- Ta₂RuO₇F [Cmmm]: r²SCAN average phonon frequency of the Ru atoms 255 cm^-1, average phonon frequency of the Ta atoms 185 cm^-1, average phonon frequency of the O atoms 459 cm^-1, average phonon frequency of the F atoms 323 cm^-1